When Fe13O15 (P-1, #2) is calculated with r2SCAN+U (remark: without scattering by spins), the κ_L along a at 300 K (BTE, r2SCAN+U) is 4.02 W/mK, the b-axis κ_L at 300 K from the phonon BTE with r2SCAN+U is 3.47 W/mK, the phonon thermal conductivity in the c direction at 300 K from the BTE with r2SCAN+U force constants is 3.54 W/mK, the largest eigenvalue of κ_lat (r2SCAN+U, phonon BTE, T = 300 K) is 4.13 W/mK and the r2SCAN+U BTE mean phonon thermal conductivity at 300 K neglecting phonon-isotope scattering is 3.66 W/mK.